Calculated properties

According to PET-OMat-S (machine-learned potential), monoclinic Ba3Rh6Zn2Cd (space group C2/m, No. 12) has a unit cell volume of 604.6 Å³, a number of atoms in the cell of 24 and a volume per atom of 25.19 Å³.

At the r2SCAN level, cubic MoMnFeGa (space group F-43m, No. 216) shows a unit cell volume (Z = 4) of 197.2 Å³.

At the r2SCAN level, trigonal InAl3Sb4 (space group P3m1, No. 156) shows a unit cell volume of 246.5 Å³ and a number of formula units Z of 1.

At the r2SCAN level, monoclinic SnGe2O6 (space group C2, No. 5) shows a unit cell volume (18 atoms) of 265.0 Å³.